Lu2GdRb3O6 [P63/mcm] / DFT (r2SCAN) (remark: the magnetic order is undecided) / magnetic moment: 7.00 μB/formula unit
Al23GeB8N32 [P1] / DFT (r2SCAN) / magnetic moment: 0.00 μB/formula unit
Mn2SrCl6 [P-31m] / r²SCAN+U+rVV10 / magnetic moment: 0.00 μB/formula unit
Ni2Co4Nb5Ta [Imm2] / TM (remark: another spin order may be lower) / magnetic moment: 3.18 μB/formula unit